Computed values

CaCu2P4 (No. 70) / DFT-r2SCAN / interband ε2 (3 eV): 16 / interband ε2 (5 eV): 8.5
V2Mn3Si (Cmmm) / DFT-r2SCAN / interband ε2 (0.5 eV): 25 / interband ε2 (0.75 eV): 27 / interband ε2 (1 eV): 26 / interband ε2 (1.25 eV): 24 / interband ε2 (1.5 eV): 22 / interband ε2 (2 eV): 21
V6RhIr (No. 200) / DFT-r2SCAN / interband ε2 (3 eV): 18 / interband ε2 (5 eV): 9.9
NbV2Mo (No. 123) / DFT-r2SCAN / interband ε2 (3 eV): 22 / interband ε2 (5 eV): 15